First-principles data

Cu3Ag6In2 (space group C2/m)
functional: r2SCAN meta-GGA
mean distance from the Cu site to its 12 nearest neighbours: 2.851 Å